Calculated properties

crystal	symmetry	theory	electron band mass [m_0]
S2 Sc2 Se1	Immm	DFT (LDA)	0.39
La1 O6 Pd1 Sb1	P312	DFT (r2SCAN)	2.40